DFT results

formula & symmetry & system & theory & remark & result \\
\hline
TiNb$_5$C$_4$(2 0 $\bar{1}$) surface & C2/m & top layer 1.5 Nb (out of 2 Nb), then 2 C & r²SCAN & - & surface formation energy 3.15 J m-2 \\
Mg$_5$Ni$_3$ & C2/c & - & r²SCAN & - & unscreened intraband plasma energy 4.13 eV; minimum unscreened plasma energy over polarizations 3.82 eV; lowest plasmon excitation energy 11.71 eV; localised surface plasmon Q factor (−ε$_1$/ε$_2$) for 633 nm light 0.44; solar absorptance of an opaque sample 32 %; fraction of daylight transmitted by a 10-nm-thick film 25 % \\
HgZn$_7$SeTe$_7$ & Pm & neutral V$_\text{Zn}$ center (site 7 of 7), 32-atom simulation cell, with respect to the elemental phases & HSE06 & doubtful: it includes the strain energy of another functional's geometry & formation energy E$_f$ 2.91 eV \\
Ti$_5$TaC$_6$ & C2/m & - & r²SCAN & - & calculated band gap including spin-orbit coupling 0.00 eV \\
GeO2N & Pm & - & r2SCAN+rVV10 & - & E$_{form}$ -1.29 eV atom⁻¹ \\
La$_2$Hf$_2$O$_5$S$_2$ & I4/mmm & electrons as charge carriers & r2SCAN + SOC & - & maximum S²σ/τ at 300 K 4.8 ×10¹⁰ W/(m K² s); maximum S²σ/τ at 600 K 9.2 ×10¹⁰ W/(m K² s); maximum S²σ/τ at 900 K 13 ×10¹⁰ W/(m K² s) \\
Cs$_2$RbKCd$_4$P$_4$ & C2/m & (010) biaxial strain, ε = -1% & PBEsol & - & electron effective mass m* 0.05 m_e \\
Cs2HgI & Cmcm & - & r2SCAN+rVV10 & - & V$_{zz}$ at the I nucleus 1.11 ×10²¹ V/m²; η of the EFG at I 0.42; I NQCC (absolute value) 18.4 MHz; highest NQR transition frequency for I 5.34 MHz \\